Computed values

- tetragonal chromium zirconium nitride CrZr2N3 (space group I4/mmm): MACE-MPA-0 (machine-learned potential) volume of the conventional unit cell (Z = 2) 136.3 Å³
- monoclinic niobium molybdenum sulfide Nb2MoS6 (space group C2/m): r²SCAN+rVV10 volume of the conventional unit cell (Z = 2) 351.5 Å³, volume per atom 19.53 Å³
- cubic intermetallic Mn2WAl (space group Fm-3m): DFT-r2SCAN volume of the conventional unit cell 228.2 Å³, number of atoms in the cell 16
- tetragonal intermetallic IrPtNiGa (space group P4/nmm): HISS (remark: doubtful: it relaxed to a cell whose proportions differ from the given one's by over 8%) volume of the conventional unit cell (8 atoms) 108.6 Å³
- cubic TlBa2IO6 (space group Fm-3m): DFT-r2SCAN volume of the conventional unit cell (Z = 4) 679.2 Å³
- cubic intermetallic TaCu26 (space group Fm-3m): DFT-r2SCAN volume of the conventional unit cell (Z = 4) 1268 Å³, volume per atom 11.74 Å³
- orthorhombic yttrium manganese carbide YMnC2 (space group Pnma): DFT-r2SCAN volume of the conventional unit cell (Z = 4) 191.5 Å³
- cubic hafnium ruthenium rhodium silicide Hf2Ru3RhSi2 (space group Pn-3m): DFT-PBE volume of the conventional unit cell (16 atoms) 239.0 Å³
- trigonal HfSSe (space group P-3m1): PBE+D3(BJ) volume of the conventional unit cell (12 atoms) 274.4 Å³
- tetragonal intermetallic MgV3Ru4 (space group P4/mmm): DFT-r2SCAN volume of the conventional unit cell 110.2 Å³, number of atoms in the cell 8
- Ga7Ti8RuF48 (space group P-1): DFT-HSE06 volume of the conventional unit cell (Z = 1) 874.9 Å³, volume per atom 13.67 Å³
- Bi3OTe3 (space group P63/m): r²SCAN+rVV10 volume of the conventional unit cell (14 atoms) 455.6 Å³, volume per atom 32.54 Å³
- monoclinic Na4CaFe3(PO4)4 (space group P2/m): r²SCAN+U volume of the conventional unit cell 320.0 Å³, number of atoms in the cell 28
- K3Nb2AsSe11 (space group Cc): r²SCAN+rVV10 volume of the conventional unit cell 1877 Å³, number of formula units Z 4, volume per atom 27.61 Å³
- C4H20B4Cl2N2O6 (space group P-1): HSE06+D3 volume of the conventional unit cell 358.4 Å³, number of formula units Z 1
- monoclinic intermetallic NiAuSn6Bi2 (space group C2): DFT-PBEsol volume of the conventional unit cell (20 atoms) 492.6 Å³, volume per atom 24.63 Å³
- 2H-WS2: GFN1-xTB (tight binding) (remark: doubtful: it relaxed to a cell whose proportions differ from the given one's by over 8%) volume of the conventional unit cell 102.5 Å³, number of atoms in the cell 6
- monoclinic europium tungsten oxide Eu2W3O12 (space group C2/c): HSEsol volume of the conventional unit cell 926.8 Å³, number of atoms in the cell 68
- tetragonal CsSrH2F (space group P4/mmm): DFT-PBEsol volume of the conventional unit cell 108.8 Å³, number of formula units Z 1
- In2O3 (space group C2/m): MACE-MPA-0 (machine-learned potential) volume of the conventional unit cell 274.6 Å³, number of atoms in the cell 20
- monoclinic Mg8Pt4Pd2ZnCu (space group P2/m): BEEF-vdW volume of the conventional unit cell 263.3 Å³, number of formula units Z 1
- delta-WN (space group P-6m2): DFT (LDA) volume of the conventional unit cell (Z = 1) 19.73 Å³, volume per atom 9.867 Å³
- Au2P3 (space group C2/m): DFT-PBE volume of the conventional unit cell (20 atoms) 390.4 Å³
- orthorhombic rubidium silver iron fluoride RbAgFeF6 (space group Pnma): r²SCAN+U volume of the conventional unit cell 581.4 Å³, number of formula units Z 4